When hexagonal silica (SiO₂) (No. 179) is calculated with DFT-r2SCAN, the effective hole mass parallel to the ab plane is 13 m_e and the m*h,∥c is 9.4 m_e.
We ran TASK on a (010) slab of orthorhombic BeZnSe₂ (No. 26) (19.8 Å thick) and found that its surface ionisation energy is 5.94 eV.